First-principles data

- C2 Na2 Pd1 (P3̄m1), conduction-band electrons: r²SCAN with spin–orbit coupling (remark: The undoped crystal's own electrons and holes change the coefficient by 10 μV/K or more up to 10¹⁸ per cm³ at 900 K, and the second set's often at heavier doping and lower temperature too. Those values hang on the gap, and on giving electrons and holes the same relaxation time. r2SCAN usually makes a gap too narrow. HSE06 gives these bands a gap of 1.49 eV) Seebeck coefficient at 900 K (doping 1e+18 per cm³) -464 μV/K, Seebeck coefficient at 900 K (doping 1e+19 per cm³) -379 μV/K, Seebeck coefficient at 900 K (doping 1e+20 per cm³) -194 μV/K, Seebeck coefficient at 900 K (doping 1e+21 per cm³) -64 μV/K
- CuPd(110) on TiC(110) (rock salt structure): r²SCAN+rVV10 spacing 1.72 Å
- Co2 Fe3 Ti4 (P3̄m1): r²SCAN with spin–orbit coupling orbital moments (spins along c, Co) 0.046 μB, orbital moments (spins along a, Co) 0.049 μB
- FrAsSe3 (P21): r²SCAN+rVV10 electron density of states mass 1.3 m_e, effective density of conduction states at 300 K 3.6e+19 per cm³, distance to the next conduction band 0.30 eV, hole mass 2.5 m_e, hole density of states mass 3.6 m_e, effective density of valence states at 300 K 1.7e+20 per cm³
- C₈H₂₂Br₂Si₃ (C2/c): r²SCAN+rVV10 elastic constant (C46) -0.2 GPa
- Al1 Bi1 Cd2 O6 (R3): r²SCAN+D4 computed smallest direct gap 0.944 eV
- SrMgCr(PO4)2 (P-1): HSE06 electronic permittivity 2.85, refractive index 1.69, birefringence 0.033, reflectance below the gap 0.065, electronic polarisability 14.0 Å³ per formula unit
- Au4 In1 Pd4 (I4/mmm): r2SCAN volume 16.6 Å³ per atom